Calculated properties

At the r2SCAN+rVV10 level, LaSe(100) on a ThP(100) substrate shows a work of separation of 1.89 J/m², a shortest distance across of 2.92 Å and a contact potential of -0.458 eV.
According to r2SCAN+rVV10, Fm-3m Mg2Sn(110) on I-43d Th3P4(110) has a work of separation of 1.45 J/m², a shortest distance across of 2.54 Å and an interface dipole of -0.06 eV.
According to r2SCAN+rVV10, Fm-3m CeO2(111) on R-3m RbLuS2(0001) has a work of separation of 0.383 J/m², a shortest distance across of 3.22 Å and an interface dipole of 2.71 eV.
At the r2SCAN+rVV10 level, MgGeN$_2$(100) on a NaH(100) substrate shows a work of separation of 1.09 J/m², a shortest distance across of 1.61 Å and an interface dipole of 2.11 eV.